When MnPd7 (space group Cmmm) is calculated with r2SCAN with spin–orbit coupling, the anisotropy field Ba is 0.84 T, the dimensionless magnetic hardness (κ) is 0.80, the theoretical limit of the magnetic energy product (BH)_max is 83 kJ/m³ and the spin contribution to the magnetization is 0.65 T.